Simulation summary

beryllium silicate (space group I-42d, #122) by derived from diffusion Monte Carlo on cohesion (with LDA's fixed nodes) and from the RPA on formation and cohesion (on r2SCAN's orbitals) => amount by which the random phase approximation underestimates the cohesive energy 0.24 eV/atom